Computed values

NaGe3P3 (space group Pmc2_1) by DFT-r2SCAN => conduction-band effective mass 0.42 m_e
Mg6CoMnO8 (space group P4/mmm) by r2SCAN+U => conduction-band effective mass 47.00 m_e
Sn3Pb3S4Se2 (space group P3m1) by DFT-r2SCAN (remark: doubtful: the gap is so narrow that the bands may be inverted) => conduction-band effective mass 0.27 m_e
CdScTlF6 (space group P312) by DFT-PBEsol => conduction-band effective mass 0.70 m_e